Within PBE, Li₂O in Fm3̄m is found to have a unit cell volume of 98.89 Å³, a number of formula units Z of 4 and a volume per atom of 8.241 Å³. NaYFe₆O₈ in R3̄ was studied in PBE+U, where its unit cell volume (hexagonal axes) equals 581.8 Å³ and its number of formula units Z equals 3. BaCaMg₄Sb₄ in P3̄m1 was studied in r2SCAN, where its unit cell volume equals 304.8 Å³, its number of formula units Z equals 1 and its volume per atom equals 30.48 Å³. NaInSe₂ in R3̄m was studied in r2SCAN, where its unit cell volume (hexagonal axes, 12 atoms) equals 289.0 Å³. wurtzite-derived Zn₂PN₃ was studied in OFR2, where its unit cell volume equals 250.6 Å³, its number of atoms in the cell equals 24 and its volume per atom equals 10.44 Å³. PtAu₃ in P4/mmm was studied in EAM (force field), where its unit cell volume (Z = 1) equals 66.09 Å³. In₅Al₂As₅Bi₂ in R3m was studied in PBEsol, where its unit cell volume (hexagonal axes) equals 1224 Å³, its number of formula units Z equals 3 and its volume per atom equals 29.15 Å³. Ni3Sb4 in C2/m was studied in r2SCAN, where its unit cell volume (14 atoms) equals 261.0 Å³.